Calculated properties

Calculations on Fe6SnGe [P-6m2] with r²SCAN yield a unit-cell volume of 106.1 Å³ and a number of atoms in the cell of 8.
With PBE, we obtain for Fe2Co3Ni3 [P-4m2] a volume of the conventional unit cell of 88.54 Å³, a number of atoms in the cell of 8 and a volume per atom of 11.07 Å³.
Calculations on CsK2LiSe4 [Ccce, no. 68] with r²SCAN yield a unit cell volume of 1126 Å³ and a number of formula units Z of 4.
With r²SCAN, we obtain for NiIn3 [Pnma, no. 62] a conventional cell volume of 319.4 Å³ and a number of formula units Z of 4.
Calculations on Ti2NSb [P63/mmc, no. 194] with r²SCAN yield a unit-cell volume (8 atoms) of 116.0 Å³.
Calculations on FeIrPt2 [Fm-3m, no. 225] with PBE yield a unit cell volume (Z = 4) of 238.5 Å³.
Calculations on K3Na2AuO2Te [P-4m2, no. 115] with HSE06 yield a volume of the conventional unit cell of 243.0 Å³ and a number of atoms in the cell of 9.
With PBEsol, we obtain for IrO2 [Pa-3] a volume of the unit cell of 115.0 Å³ and a number of formula units Z of 4.
With HSE06, we obtain for Ba2Ag(PO4)2 [C2/m, no. 12] a cell volume of 435.2 Å³ and a number of formula units Z of 2.
Calculations on La2AuAgSi2 [P-6m2] with SevenNet-0 (machine-learned potential) yield a volume of the unit cell (6 atoms) of 142.9 Å³ and a volume per atom of 23.82 Å³.
With HSE06, we obtain for lutetium hafnate [C2/m, no. 12] a unit cell volume of 543.0 Å³ and a number of atoms in the cell of 44.
With RPBE, we obtain for GaScO3 [R3m, no. 160] a unit cell volume (hexagonal axes) of 184.5 Å³, a number of atoms in the cell of 15 and a volume per atom of 12.30 Å³.
Calculations on La2RhPtGe4 [Amm2, no. 38] with r²SCAN yield a volume of the conventional unit cell of 334.7 Å³ and a number of formula units Z of 2.
Calculations on Ir2MoGa [I4/mmm] with PBEsol yield a unit cell volume (8 atoms) of 114.7 Å³.
With SevenNet-l3i5 (machine-learned potential), we obtain for Mg3Hf2 [R-3m, no. 166] a unit cell volume (hexagonal axes) of 346.7 Å³, a number of atoms in the cell of 15 and a volume per atom of 23.11 Å³.
Calculations on sodium hexathiohypodiphosphate [C2/m, no. 12] with r²SCAN yield a cell volume V (24 atoms) of 544.8 Å³ and a volume per atom of 22.70 Å³.
Calculations on Pt2NiCuAl4 [Amm2] with PBE yield a unit cell volume (Z = 2) of 220.2 Å³ and a volume per atom of 13.76 Å³.
Calculations on K2SnMg2Te4 [C2/m, no. 12] with MS1 yield a volume of the conventional unit cell (Z = 2) of 637.6 Å³ and a volume per atom of 35.42 Å³.
Calculations on Pr6ZnN4 [Cmcm, no. 63] with r²SCAN yield a unit cell volume (44 atoms) of 917.4 Å³.
With PBE+D3, we obtain for PI3 [R-3] a volume of the conventional unit cell (hexagonal axes) of 962.2 Å³, a number of formula units Z of 6 and a volume per atom of 40.09 Å³.
Calculations on t-hafnium oxide with r²SCAN yield a volume of the unit cell (Z = 2) of 65.54 Å³.
With r²SCAN, we obtain for ordered Ta0.6Nb0.4Ir3 [P4/mmm, no. 123] a unit cell volume of 296.2 Å³ and a number of atoms in the cell of 20.
Calculations on Nb5W [P4/mmm, no. 123] with PBEsol yield a cell volume (6 atoms) of 102.7 Å³ and a volume per atom of 17.12 Å³.
Calculations on cadmium telluride [Cmc21, no. 36] with r²SCAN yield a cell volume V of 282.3 Å³ and a number of atoms in the cell of 8.